Simulation summary

DD-RSH-CAM gives Cl incorporated on the C sublattice (Cl_{C}) in B4C in Cm (2a (0.57, 0, 0.92)) a (0/2−) defect level above the top of the valence band of 3.22 eV and a (0/2−) defect level below the bottom of the conduction band of 0.80 eV.